Computed values

Ti3Mn3IrRh2Sn3 (Imm2) by HSE06 → average volume per atom 14.7 Å^3/atom
Sr3Pt8Bi (R3m) by r2SCAN → perceptual lightness L* 77, CIELAB red-green coordinate a* 1, CIELAB b* -1, CIELAB chroma C* 1
MgIrPdSn (F-43m), (111) slab, terminated by half a layer of Pd, with Mg beneath by r2SCAN → workfunction 4.00 eV
NiCr(PO4)2 (P1) by HSE06 → calculated minimum direct band gap 0.97 eV